Computed values

| Compound | Space group | Method | Remark | Result |
|---|---|---|---|---|
| CoNi2Cu2 | #160 | DFT-PBEsol | - | cell volume (hexagonal axes, 15 atoms) 160.7 Å³ |
| La4Ni3PtO10 | #2 | DFT-r2SCAN | - | unit cell volume 234.9 Å³; number of atoms in the cell 18; volume per atom 13.05 Å³ |
| chalcopyrite CdSnAs2 | - | sX-LDA | - | unit cell volume (16 atoms) 438.0 Å³ |
| SiPI | #46 | PET-MAD-S 1.6+D3(BJ) (machine-learned potential) | doubtful: it relaxed to a cell whose proportions differ from the given one's by over 8% | volume of the conventional unit cell 364.6 Å³; number of atoms in the cell 12; volume per atom 30.38 Å³ |